Calculated properties

BaGa (R-3m)
functional: r2SCAN+rVV10
interband ε2 (3 eV): 5.5
interband ε2 (5 eV): 5.0

Nb6WSn (Pm-3, no. 200)
functional: r2SCAN meta-GGA
interband ε2 (0.5 eV): 90
interband ε2 (0.75 eV): 84
interband ε2 (1 eV): 82
interband ε2 (1.25 eV): 59
interband ε2 (1.5 eV): 44
interband ε2 (2 eV): 27

La2Pt5Ga3 (Ibam, no. 72)
functional: r2SCAN meta-GGA
interband ε2 (0.5 eV): 96
interband ε2 (0.75 eV): 53
interband ε2 (1 eV): 39
interband ε2 (1.25 eV): 30
interband ε2 (1.5 eV): 23
interband ε2 (2 eV): 13

BiSc4Te3 (I4/mmm)
functional: r2SCAN+rVV10
interband ε2 (0.5 eV): 11
interband ε2 (0.75 eV): 4.8
interband ε2 (1 eV): 3.9
interband ε2 (1.25 eV): 4.4
interband ε2 (1.5 eV): 5.2
interband ε2 (2 eV): 5.8